When NaInGe2O6 pyroxene is calculated with r2SCAN meta-GGA, the elastic constant (C11) is 155 GPa, the elastic constant (C12) is 65.2 GPa, the elastic constant (C13) is 50.9 GPa, the elastic constant (C22) is 120 GPa, the elastic constant (C23) is 53.3 GPa and the elastic constant (C33) is 199 GPa.